Task: estimate the LDA result for Cs₂ClF in P4/mmm, no. 123 (remark: doubtful: the cell and its end members may not have kept one structure).
Answer: mixing enthalpy with respect to Fm-3m CsF and Fm-3m CsCl 119.0 meV per atom

Q: What does LDA give for Cs₄Cl₃F in Pm-3m, no. 221 (remark: doubtful: the cell and its end members may not have kept one structure)?
A: The mixing enthalpy with respect to Fm-3m CsF and Fm-3m CsCl is 73.32 meV per atom.